Simulation summary

According to r²SCAN+U, CaLaFeTaO$_6$ (#7) has a V/N of 13 Å3/atom.
At the HSE06 + spin-orbit coupling level, hole-type charge carriers in BiInTe$_2$ (#160) shows a Seebeck coefficient (1e+18 cm⁻³ doping, 900 K) of 14 μV K⁻¹, a Seebeck coefficient (1e+19 cm⁻³ doping, 900 K) of 24 μV K⁻¹, a Seebeck coefficient (1e+20 cm⁻³ doping, 900 K) of 97 μV K⁻¹ and a Seebeck coefficient (1e+21 cm⁻³ doping, 900 K) of 88 μV K⁻¹.